Simulation summary

1. NaLiSc2Te4 in P-3m1, (10-14) surface: r²SCAN+rVV10 surface energy σ 0.49 J m-2
2. Cs4Ce3NdS8 in R-3m, no. 166: r²SCAN+rVV10 shifted to the HSE06 gap refractive index perpendicular to the c axis at 589 nm 2.10, refractive index n_c at 589 nm 2.02
3. Zn3P2S8 in P-4n2, no. 118, Fe-on-Zn substitution, Wyckoff site 4h, x = 0, y = 0.5, z = 0.02: r²SCAN with HSE06 band edges (remark: further charges may be stable) (+/0) level relative to the valence band maximum 0.70 eV, (+/0) level's depth below the conduction band minimum 2.76 eV, (0/-) level relative to the valence band maximum 2.47 eV, (0/-) level's depth below the conduction band minimum 0.99 eV, (-/3-) level relative to the valence band maximum 3.38 eV, (-/3-) level's depth below the conduction band minimum 0.08 eV
4. SbAs2P in Pm: r²SCAN+rVV10 DOS at the Fermi level 0.096 per eV per atom
5. AgBiFe2O6(O2) in P1, no. 1: PBEsol+U (remark: without LO-TO splitting) highest phonon wavenumber at q = 0 (without LO–TO splitting) 987 cm^-1
6. SnSSe in P63mc, no. 186: LDA volume 23.3 Å³ per atom
7. ZnGa2STe3 in P1, no. 1: PET-OMat-S (machine-learned potential) bulk elastic modulus 32 GPa
8. NaTbSi2O6 in P-1, no. 2, (01-1) slab: r²SCAN surface energy σ 1.24 J m-2
9. Hf3Fe8Ge in R3m: r²SCAN magnetic polarization J 1.10 T, spin polarization at E_F -7 %
10. rhombohedral GeSb2Te4, temperature: 600, bands: hse06, carriers: holes, doping: 19: AMSET without the carriers' screening of phonons (r²SCAN's bands fitted to HSE06's, with spin-orbit coupling) fraction of hole scattering due to polar phonons in the pure crystal at 600 K 88 %, 1/τ_POP (holes, pure crystal, 600 K) 60.8 per ps, AMSET electrical conductivity at 600 K for a hole concentration of 10¹⁹ cm⁻³ 201 S/cm, S (AMSET, p = 10¹⁹ cm⁻³, T = 600 K) 262 uV/K
11. Pb2VO(SeO3)3 in P21/c, no. 14: r²SCAN+U hole effective mass at 6° from the a axis 3.5 m_0, m_h* along b 10 m_0, hole effective mass m_h* at 6° from the (001) normal 20 m_0
12. Sr2BiScO6 in P21/c, Mn on Sc's site, in the growth that favours it most: r²SCAN with HSE06 band edges (remark: further charges may be stable) formation energy E_f of the defect with charge -1 for a Fermi level at the top of the valence band 3.93 eV, formation energy E_f of the defect with charge -2 for a Fermi level at the top of the valence band 7.11 eV, formation energy E_f of the defect with charge -3 for a Fermi level at the top of the valence band 10.30 eV, formation energy E_f of the defect with charge -4 for a Fermi level at the top of the valence band 13.55 eV
13. Mg5AgIn4 in P4/mmm, no. 123: r²SCAN unscreened intraband plasma energy 8.26 eV, smallest principal value of unscreened ħω_p 7.16 eV, lowest volume plasmon energy E_p 11.16 eV, LSPR quality factor −ε′/ε″ (λ = 633 nm) 1.9, solar absorptance of an opaque sample 15 %, visible light transmittance of a 10 nm film 20 %
14. TlAlS2 in C2/c: r²SCAN+rVV10 electron effective mass m* 0.44 m_0
15. TiC(111)/4H-SiC(000-1) interface with interstitial hydrogen, at a coverage of 3.05 × 10¹⁴ atoms cm⁻²: r²SCAN (remark: the reference site may not be converged; a lone dopant may differ; an idealized interface; this method failed its lab check on Si and Ge) dopant energy at the interface minus that in bulk 4H-SiC -1.89 eV, interface segregation energy with respect to a bulk-like site in TiC 0.16 eV, energy of transferring the impurity from bulk 4H-SiC into bulk TiC -2.05 eV
16. Co2Si in Pnma, (110) surface, 4.4 Å film: r²SCAN vacuum work function 4.60 eV
17. PbTi3O7 in P21/m, no. 11, N-on-O substitution, at (0.36, 0.25, 0.48), Wyckoff 2e, for the growth condition that minimizes the defect's E_f: r²SCAN with HSE06 band edges formation energy E_f of the defect with charge +2 for a Fermi level at the top of the valence band 2.44 eV, formation energy E_f of the defect with charge -1 for a Fermi level at the top of the valence band 3.67 eV
18. YPt4Cu in F-43m, no. 216: r²SCAN ħω_p 5.08 eV, RMS Fermi velocity 5.09 ×10⁵ m/s, bulk resistivity × electron mean free path 11.2 ×10⁻¹⁶ Ω m²
19. CuAl2-type Zr2Ni, (211) slab, spin polarization neglected: r²SCAN surface energy σ 1.86 J m-2
20. Fm-3m PbS(100) on P63/mmc MoSe2(0001): r²SCAN+rVV10 with HSE06 band edges hole barrier from PbS into MoSe2 0.90 eV
21. Cs3AgMn2Br8 in P-3m1, no. 164: HSE06 calculated lowest direct bandgap 3.78 eV
22. ZnSiTeO6 in P-31c: r²SCAN Si–O nearest-neighbor distance 1.79 Å, Te–O nearest-neighbor distance 1.92 Å, Zn–O nearest-neighbor distance 2.15 Å
23. zinc-blende GaP in F-43m, O on P's site next to a vacancy of Ga: HSE06 (remark: v_Ga can rearrange into a lower defect) binding energy (positive if bound) for p-type limit, E_F = E_v 1.29 eV, binding energy (positive if bound) for E_F = E_v + E_g/2 2.41 eV, binding energy (positive if bound) for n-type limit, E_F = E_c 0.80 eV, binding energy (positive if bound) for neutral pair from neutral constituents 2.68 eV
24. AlGe5 in P63/mmc, no. 194: r²SCAN volume 23.4 Å³ per atom